rhombohedral Mg2Cd5Te7 (space group R3m, #160); r²SCAN; unit cell volume (hexagonal axes): 1463 Å³; number of formula units Z: 3
B2 HfRu (space group Pm-3m); PBE; unit cell volume (Z = 1): 34.35 Å³
orthorhombic Bi2Sb2S3Se3 (space group Pmc21, #26); r2SCAN+D3(BJ)+SOC; unit cell volume: 531.4 Å³; number of formula units Z: 2
rhombohedral antimony; PBE+D3(BJ); unit cell volume (hexagonal axes, 6 atoms): 178.7 Å³; volume per atom: 29.78 Å³
trigonal EuZn2P2 (space group P-3m1, #164); RPBE; unit cell volume: 103.1 Å³; number of formula units Z: 1
tetragonal Sr3Ga2O6 (space group I4/mmm, #139); LDA; unit cell volume (22 atoms): 288.1 Å³; volume per atom: 13.09 Å³
KCuSe (space group P63/mmc); HSE06; unit cell volume: 147.9 Å³; number of formula units Z: 2
SrCa7Zr12O32 (space group Cm); r²SCAN; unit cell volume: 1502 Å³; number of formula units Z: 2
SnGe (space group Pmma); AM05; unit cell volume: 116.0 Å³; number of formula units Z: 2
tetragonal Cs2TiBrICl4 (space group I4mm, #107); LDA; unit cell volume (18 atoms): 526.2 Å³
cubic PtAg3 (space group Pm-3m, #221); r²SCAN; unit cell volume (Z = 1): 66.68 Å³; volume per atom: 16.67 Å³
hexagonal MgSmZn (space group P-62m, #189); PBEsol; unit cell volume: 214.1 Å³; number of formula units Z: 3
α-germanium selenide (space group Pnma, #62); LDA; unit cell volume: 170.8 Å³; number of atoms in the cell: 8
B2 IrAl (space group Pm-3m, #221); optB86b-vdW; unit cell volume (2 atoms): 27.08 Å³
monoclinic Li4Sn2S5O (space group Cm, #8); MACE-MPA-0+D3(BJ) (machine-learned potential); unit cell volume: 468.5 Å³; number of formula units Z: 2
trigonal InGaAl2N4 (space group P3m1, #156); PET-OMat-S (machine-learned potential); unit cell volume: 97.51 Å³; number of formula units Z: 1; volume per atom: 12.19 Å³